At the r²SCAN level, W2TaVC4 (space group R-3m) shows a volume of the unit cell (hexagonal axes) of 245.2 Å³, a number of formula units Z of 3 and a volume per atom of 10.22 Å³.